First-principles data

A neutral Ga vacancy defect (Vac_Ga) in BiGaZn (space group F4̄3m) (24-atom host supercell, chemical potentials taken from the elemental phases) was studied in DFT-HSE06 (remark: doubtful: it includes the strain energy of another functional's geometry), where its formation energy E_f equals 0.25 eV.
Neutral antisite Hf on the Al sublattice (Hf_Al) (site 1 of 4) in Al₈Hf₃W (space group Cm) (36-atom host supercell, chemical potentials taken from the elemental phases) was studied in DFT-PBEsol, where its formation energy E_f equals 1.12 eV.
A neutral N self-interstitial (Nᵢ) in InN₆Sc₅ (space group Pmmm) (48-atom host supercell, chemical potentials taken from the elemental phases) was studied in SCAN+rVV10 (remark: doubtful: it includes the strain energy of another functional's geometry), where its formation energy E_f equals 3.63 eV.
A neutral Ca vacancy defect (Vac_Ca) in Ca₄O₆Ru (space group R3̄c) (Wyckoff position 6a at (0, 0, 0.25), Ca-rich limit) was studied in DFT-r2SCAN, where its formation energy E_f equals 4.47 eV.
A neutral Pd vacancy defect (Vac_Pd) (site 4 of 4) in CuIn₂Pd₉ (space group P4/mmm) (24-atom host supercell, chemical potentials taken from the elemental phases) was studied in DFT-PBEsol, where its formation energy E_f equals 1.22 eV.
Within TM, neutral antisite Pd on the In sublattice (Pd_In) in Cu₂InPd (space group P4/mmm) (32-atom host supercell, chemical potentials taken from the elemental phases) (remark: doubtful: it includes the strain energy of another functional's geometry) is found to have a formation energy E_f of 0.18 eV.
Within PET-OMat-S (machine-learned potential), a neutral Al self-interstitial (Alᵢ) in Al₃As₅Ga₃P (space group P1) (24-atom host supercell, chemical potentials taken from the elemental phases) is found to have a formation energy E_f of 2.19 eV.
A neutral Y vacancy defect (Vac_Y) in Al₃O₆Y (space group C2/c) (yttrium-rich environment) was studied in DFT-r2SCAN, where its formation energy E_f equals 14.71 eV.
A neutral Be vacancy (10-fold site) in Be17Hf2 (space group R-3m) (38-atom cell, Be-rich) was studied in DFT-r2SCAN, where its formation energy E_f equals 2.06 eV.
Within r2SCAN+rVV10, a neutral Cs vacancy defect (Vac_Cs) in Cl₃Cs₄I (space group Cmmm) (4g site at (0.23, 0, 0), under Cs-rich conditions) is found to have a formation energy E_f of 4.63 eV.
Within DFT-r2SCAN, a neutral S vacancy defect (Vac_S) in pentlandite-type Co₈PdS₈ (24e site (0.25, 0, 0), under S-rich conditions) is found to have a formation energy E_f of 3.75 eV.
Within SevenNet-0 (machine-learned potential), neutral antisite Th on the K sublattice (Th_K) (site 2 of 2) in K₂Se₄SnTh (space group P2/m) (32-atom host supercell, chemical potentials taken from the elemental phases) is found to have a formation energy E_f of 0.68 eV.
A neutral Ti vacancy defect (Vac_Ti) (15-fold site) in InOTi₃ (space group Cmcm) (30-atom host supercell, chemical potentials taken from the elemental phases) was studied in MACE-MPA-0 (machine-learned potential), where its formation energy E_f equals 1.79 eV.
Within BLYP, a neutral C interstitial (Cᵢ) in N₄Ta₂Y (space group Cmcm) (42-atom host supercell, chemical potentials taken from the elemental phases) (remark: doubtful: it includes the strain energy of another functional's geometry) is found to have a formation energy E_f of 3.41 eV.
Within DFT-PBEsol, a neutral Si vacancy (next to 1 Ge and 3 Si) in SnGeSi14 (space group I-4m2) (32-atom cell, from the pure elements) is found to have a formation energy E_f of 3.18 eV.
Within DFT-r2SCAN, a neutral Zn vacancy defect (Vac_Zn) in Be₃O₁₂Si₃Zn₄ (space group P4̄3n) (zinc-rich environment) is found to have a formation energy E_f of 3.79 eV.
Within DFT-HSE06, neutral antisite In on the Ni sublattice (In_Ni) in Au₂InNi (space group P4/mmm) (32-atom host supercell, chemical potentials taken from the elemental phases) (remark: doubtful: it includes the strain energy of another functional's geometry) is found to have a formation energy E_f of 0.44 eV.
Neutral antisite Ti on the Hf sublattice (Ti_Hf) in HfS₂Se₂Ti (space group C2/m) (36-atom host supercell, chemical potentials taken from the elemental phases) was studied in r2SCAN-L (remark: doubtful: it includes the strain energy of another functional's geometry), where its formation energy E_f equals 0.82 eV.
Within MACE-MPA-0 (machine-learned potential), a neutral Ir vacancy defect (Vac_Ir) in Al₃Hf₂Ir (space group R3̄m) (24-atom host supercell, chemical potentials taken from the elemental phases) is found to have a formation energy E_f of 3.26 eV.
A neutral In vacancy defect (Vac_In) (site 3 of 4) in Ga₂In₄SSe₅ (space group P3m1) (36-atom host supercell, chemical potentials taken from the elemental phases) was studied in rVV10 (remark: doubtful), where its formation energy E_f equals 2.41 eV.
A neutral Ta vacancy (site 3 of 3) in Ta3MoAs3P (space group Cm) (24-atom cell, from the pure elements) was studied in SOGGA (remark: doubtful: it includes the strain energy of another functional's geometry), where its formation energy E_f equals 2.76 eV.
Neutral antisite In on the Rh sublattice (In_Rh) in Ag₂InRh (space group P4/mmm) (32-atom host supercell, chemical potentials taken from the elemental phases) was studied in DFT-PBEsol, where its formation energy E_f equals 1.45 eV.
Within PET-OMat-S (machine-learned potential), a neutral Ta vacancy defect (Vac_Ta) (next to 2 Pd and 12 Ta) in Pd₂Ta₃ (space group I4/mmm) (25-atom cell, Pd-rich growth conditions) is found to have a formation energy E_f of 2.56 eV.
Within DFT-r2SCAN, a neutral Nb vacancy defect (Vac_Nb) in Ca₃N₃Nb (space group Cmcm) (niobium-rich environment) is found to have a formation energy E_f of 6.06 eV.
Within r2SCAN-L, a neutral Cu vacancy defect (Vac_Cu) (site 2 of 2) in AuCu₆Ga (space group P6̄m2) (24-atom host supercell, chemical potentials taken from the elemental phases) (remark: doubtful: it includes the strain energy of another functional's geometry) is found to have a formation energy E_f of 0.63 eV.
A neutral N vacancy defect (Vac_N) (site 3 of 5) in CHf₅N₅Ti (space group Pm) (24-atom host supercell, chemical potentials taken from the elemental phases) was studied in DFT-PBEsol, where its formation energy E_f equals 3.20 eV.
Within r2SCAN+rVV10, a neutral Ta vacancy in Zr2TaSe5Te (space group P1) (36-atom cell, from the pure elements) (remark: doubtful: it includes the strain energy of another functional's geometry) is found to have a formation energy E_f of 2.83 eV.
Neutral antisite Al on the W sublattice (Al_W) in AlFe₄W (space group F4̄3m) (24-atom host supercell, chemical potentials taken from the elemental phases) was studied in WC (remark: doubtful: it includes the strain energy of another functional's geometry), where its formation energy E_f equals -0.57 eV.
A neutral Te vacancy defect (Vac_Te) in CdTe₅Zn₄ (space group P3m1) (tellurium-rich environment) was studied in r2SCAN+rVV10, where its formation energy E_f equals 2.28 eV.
A neutral H interstitial (Hᵢ) in LaMgRu (space group P31m) (27-atom host supercell, chemical potentials taken from the elemental phases) was studied in DFT-HSE06 (remark: doubtful: it includes the strain energy of another functional's geometry), where its formation energy E_f equals -0.80 eV.
Within DFT-r2SCAN, a neutral Ba vacancy defect (Vac_Ba) in As₂BaCr₂ (space group I4/mmm) (barium-rich environment) is found to have a formation energy E_f of 3.83 eV.
A neutral Co vacancy in CaCoPdGe2 (space group I-4m2) (25-atom cell, from the pure elements) was studied in DFT-PBEsol, where its formation energy E_f equals 0.75 eV.